| Crystal | Space group | Case | experiment | Functional | Remark | Result |
|---|---|---|---|---|---|---|
| Mo3PtB4 | Pmmm | uniaxial strain ∥ [100]: +0.5% | - | r2SCAN meta-GGA | - | reflectivity at 589 nm 60.19 %; index of refraction at 589 nm 3.163; 589 nm extinction coefficient 3.802; index of refraction at 193 nm 2.132; 193 nm extinction coefficient 2.301 |
| La3RuPt2Sn3 | P-62m | - | - | r2SCAN meta-GGA | - | EFG tensor eigenvalue Vzz for Sn -15.7 ×10²¹ V/m²; asymmetry parameter η of the Sn EFG tensor 0.23 |
| TaNi12Sn3 | P4/mmm | - | - | r2SCAN meta-GGA | - | shortest Ni–Ni distance 2.54 Å; Ta–Ni nearest-neighbor distance 2.54 Å; Ni–Sn nearest-neighbor distance 2.59 Å |
| ordered Mg2Ge0.5Si0.5 | R-3m | - | - | r2SCAN meta-GGA | - | density 2.58 g cm⁻³; formation energy with respect to competing phases 0 meV per atom; E_coh per atom 2.85 eV/atom |
| Pt2AuBi4 | Fd-3m | - | - | r2SCAN+rVV10 | - | 5d-projected electron count per Pt site in the occupied bands 9.0; normalized first moment of the occupied Pt 5d projected density of states about EF -3.44 eV; 5d-projected electron count per Au site in the occupied bands 9.7; normalized first moment of the occupied Au 5d projected density of states about EF -4.48 eV; 6s-projected electron count per Bi site in the occupied bands 1.9; normalized first moment of the occupied Bi 6s projected density of states about EF -10.90 eV |
| 1T-vanadium diselenide | P-3m1 | uniaxial strain ∥ [0001]: +2%, transverse dimensions constant | - | rVV10 | without LO-TO splitting | ω_max(Γ) 308 cm-1 |
| PtGeO3 | P-1 | - | - | r2SCAN meta-GGA | - | cell volume per atom 10 A^3/atom |
| Ni5Pt3 | P4/mmm | - | - | HSE06 hybrid DFT | - | computed band-gap energy 0.0 eV |
| NdPt2Ge2 | P4/nmm | - | - | r2SCAN meta-GGA | - | reflectance (λ = 450 nm) 39 %; reflectance (λ = 550 nm) 44 %; reflectance (λ = 633 nm) 55 %; reflectance (λ = 650 nm) 56 % |
| Y3Mg3Rh2Ag | P-62m | - | - | r2SCAN meta-GGA | - | G 26.5 GPa; modulus of elasticity in tension 71.2 GPa; Poisson's ratio (μ) 0.35; density 5.63 g cm⁻³; incompressibility K 77.1 GPa; universal elastic anisotropy (AU) 0.34 |
| UTeBr | Pmmn | - | - | r2SCAN+rVV10 | - | CBM effective mass 1.40 m_e |
| BaPr2PdO5 | P4/mbm | - | - | r2SCAN meta-GGA | without LO-TO splitting | ω_max(Γ) 683 cm-1 |
| La6InGe2S14 | P3 | - | - | r2SCAN meta-GGA | - | Ge–S nearest-neighbor distance 2.20 Å; In–S nearest-neighbor distance 2.65 Å; La–S nearest-neighbor distance 2.90 Å |
| CuIn0.1Sc0.9O2 | R-3m | random alloy | - | HSE06 hybrid DFT | - | computed SOC-corrected band gap 3.61 eV; computed Eg^dir 3.72 eV; computed band-gap bowing 2.55 eV |
| Ti11CuP8 | Pbam | - | - | r2SCAN meta-GGA | - | average Bader charge of Ti 1.34 e; average Bader charge of Cu -0.46 e; average Bader charge of P -1.78 e |
| ScZrRh2 | P4/mmm | - | - | r2SCAN meta-GGA | - | bulk modulus K 162 GPa |
| Cu3Ag | R-3m | - | - | r2SCAN meta-GGA | - | cell volume per atom 13 A^3/atom |
| YCuO3 | Pbcm | 600 K | - | r2SCAN meta-GGA | - | 3rd-order/2nd-order force ratio in percent for thermal displacements with classical statistics 21; percentage contribution of four-phonon processes to the scattering of heat-carrying phonons 8; percentage of lattice thermal conductivity from wave-like tunnelling 10 |
| barium oxide | P63/mmc | - | BaO (Fm-3m): bulk modulus = 72 GPa (adiabatic) | r2SCAN+rVV10 | - | pressure derivative of the band gap 3.1 meV/GPa; computed dE_g/d ln V -0.20 eV; computed dE_g^dir/d ln V -0.28 eV; incompressibility K 63.0 GPa |
| a-Sn0.78Al0.22O1.89 | - | - | - | r2SCAN+rVV10 | a learned potential made the glass | density 5.982 g cm⁻³; modulus of elasticity in tension 126.730 GPa; mean cation coordination number 5.626; average bond length 2.021 Å; E_form -2.011 eV/atom |
| CoPt4Ni3Si8 | Pm | neutral Co-on-Pt antisite (site 4 of 4), 32-atom cell | - | r2SCAN meta-GGA | - | N(E) within ~0.4 eV of EF 0.253 states/eV per atom |
| AlWTiHf2N5 | Imm2 | +2% uniaxial strain along [010], other dimensions held | - | r2SCAN meta-GGA | - | N(E) within ~0.2 eV of EF 0.365 states/eV per atom; strain-induced change in total energy 6.955 meV per atom; uniaxial stress (+ tensile, − compressive) 10.74 GPa |
| CaAgInF6 | P42nm | - | - | r2SCAN meta-GGA | - | max. EO coefficient rij 0.53 pm/V; (n³r)_max 1.81 pm/V; max. EO figure of merit n³r/εr (εr parallel to the field) 0.31 pm/V |
| Mn2Mo3O8 | P63mc | - | - | HSE06 hybrid DFT | - | computed band-gap energy 2.6 eV |